Simulation summary

BaLa24As23 (I4/mmm) by r²SCAN+rVV10 -> magnetic moment per formula unit 0.00 μB
Li4MgS3 (R-3m) by DFT (r2SCAN) -> net moment m per formula unit 0.00 Bohr magnetons
Fe2GaO4 (Imma) by DFT (PBE) -> net moment per formula unit 0.44 μB
Sc2Ti6O (P-3m1) by DFT (r2SCAN) -> net moment per formula unit 0.00 μB
Li3Cu2FeO6 (C2/m) by r²SCAN+U -> net magnetic moment 0.00 μB/formula unit
CoRuO2(BO3) (C2221) by r²SCAN+U -> net moment 0.00 μB/formula unit
InCl (Fm-3m) by DFT (r2SCAN) -> total magnetic moment 0.00 μB/formula unit
La4Mn3FeSi4 (Pmm2) by DFT (PBE) (remark: another spin order may be lower) -> net moment 5.32 μB/formula unit
TiWRe2 (Fm-3m) by DFT (r2SCAN) -> net moment m per formula unit 0.00 Bohr magnetons
FeCo4Ga3 (Pmmm) by MS-B86bl (remark: doubtful; another spin order may be lower) -> total spin moment 5.61 μB per formula unit
Ag2MnGeTe4 (I-42m) by DFT (r2SCAN) -> total spin moment 0.00 μB/formula unit
SrPb2I6 (P-31m) by r²SCAN+rVV10 -> net magnetic moment 0.00 μB per formula unit
AlB2-type CrB2 (P6/mmm) by DFT (LDA) (remark: other calculations of this phase find no net moment) -> net magnetic moment 0.70 μB/formula unit
MgMn6Ga6 (P6/mmm) by DFT (PBE) (remark: doubtful; another spin order may be lower) -> total spin moment per formula unit 7.44 μB
ZrBi (Cmcm) by vdW-DF-cx -> magnetic moment 0.00 μB/formula unit
ScHf4N4 (I4/m) by DFT (r2SCAN) -> magnetic moment per formula unit 0.00 μB